DFT results

Formula  Symmetry  System  Theory  Remark  Result
TiIrSn  Cm  -  r²SCAN  -  bulk modulus 154 GPa
(001)-oriented orthorhombic neodymium orthoborate surface  -  O-terminated, with Nd beneath  r²SCAN  -  change in distance of the outermost O atoms from the slab midplane on relaxation 0.06 Å
MgPbAt$_4$  C2/m, no. 12  -  r²SCAN+rVV10  -  ΔH$_f$ -0.75 eV/atom
amorphous Hf77Si15Zr8 oxynitride with 42% N  -  -  r²SCAN+rVV10  a learned potential made the glass; this method failed its lab check; its conductivities tend to be low  thermal conductivity at 100 K from Allen-Feldman theory 0.377 W/m·K; thermal conductivity at 150 K from Allen-Feldman theory 0.510 W/m·K; thermal conductivity at 200 K from Allen-Feldman theory 0.614 W/m·K; thermal conductivity at 250 K from Allen-Feldman theory 0.693 W/m·K; thermal conductivity at 400 K from Allen-Feldman theory 0.826 W/m·K; thermal conductivity at 500 K from Allen-Feldman theory 0.869 W/m·K